Calculated properties

ZnCo2Hf2 in Immm by r²SCAN => log moment slope with log volume 2.31, hydrostatic bulk modulus 154 GPa
CuKTe in P6_3/mmc by r2SCAN+rVV10 => bulk modulus 35 GPa
FeNiS4 in P2_1/c by HSE06 => theoretical band gap 2.01 eV
C5H9N3 in P21/c by HSE06 => theoretical band gap 6.05 eV
KRbAuBr3F in Pm by HSE06 => bulk modulus 12 GPa
SrCs3Ge2Cl9 in P-3m1 by r2SCAN+rVV10 => energy above hull 39 meV/atom, cohesive energy 3.55 eV/atom, density 3.39 g/cm³
Sc2Zn2In in P4/mbm by r²SCAN => formation energy -0.46 eV/atom
cubic iron(111) on top of indium monoselenide (0001) (P6_3/mmc) by r2SCAN+rVV10 => shortest distance across 2.47 Å, interface dipole -0.84 eV